DFT results

Compound; Symmetry; System; Functional; Remark; Computed band gap [eV]
cubic CoNi3Se4; P-43m, No. 215; -1.5% (110) biaxial strain; PBEsol+DMFT; -; 0.00
tetragonal Ti4VFe3; P4/mmm, No. 123; -; r2SCAN; -; 0.00
orthorhombic Mn3Os2Si; Immm, No. 71; -; r2SCAN; -; 0.00
Ca2AgAuP2; C2/m; -; HSE06; doubtful; 0.26